Computed values

When C2CrSc (space group Pmmn) is calculated with r2SCAN, the volume of the conventional unit cell (Z = 4) is 165.1 Å³. When Ca2AlSi2 (space group P4/mbm) is calculated with r2SCAN, the volume of the conventional unit cell (10 atoms) is 215.1 Å³. When CrRu3 (space group P63/mmc) is calculated with r2SCAN, the conventional cell volume (8 atoms) is 107.3 Å³. We ran PBEsol on ordered Mg0.8Hg0.2Se (space group I4/mmm) and found that its unit cell volume is 419.4 Å³ and its number of atoms in the cell is 20. We ran r2SCAN on TlMnCl3 (space group Pnma) and found that its volume of the unit cell is 499.0 Å³, its number of formula units Z is 4 and its volume per atom is 24.95 Å³. We ran PBEsol on ordered In0.25Ga0.75N (space group R3m) and found that its conventional cell volume (hexagonal axes, 24 atoms) is 296.7 Å³. We ran PET-OMat-S (machine-learned potential) on Pd3Ta (space group P63/mmc) and found that its volume of the unit cell (8 atoms) is 124.3 Å³. We ran PET-OMAD-S (machine-learned potential) on AlCdSbSe (space group R3m) and found that its unit cell volume (hexagonal axes) is 341.9 Å³ and its number of atoms in the cell is 12. We ran HSE06 on AlGaInSb3 (space group Cc) and found that its cell volume V is 743.2 Å³ and its number of atoms in the cell is 24. We ran r2SCAN on AgK3O (space group Pm-3m) and found that its unit cell volume is 148.3 Å³, its number of formula units Z is 1 and its volume per atom is 29.66 Å³. We ran r2SCAN on CaPt2SnTi (space group I-4m2) and found that its unit cell volume (Z = 2) is 206.6 Å³ and its volume per atom is 20.66 Å³. We ran r2SCAN on Al4As4CdS (space group R3m) and found that its cell volume V (hexagonal axes, 30 atoms) is 706.5 Å³. We ran PBEsol on NbO5Ta (space group Cm) and found that its unit cell volume is 193.7 Å³ and its number of atoms in the cell is 14. When SrRh3Ga2 (space group P6/mmm) is calculated with PBEsol, the cell volume (6 atoms) is 103.9 Å³ and the volume per atom is 17.32 Å³. We ran r2SCAN on AsMg2N3 (space group Cmc21) and found that its cell volume V is 287.3 Å³, its number of atoms in the cell is 24 and its volume per atom is 11.97 Å³. We ran PET-OMAD-S+D3(BJ) (machine-learned potential) on Se2SnZn (space group P3m1) and found that its cell volume V is 202.8 Å³ and its number of formula units Z is 2.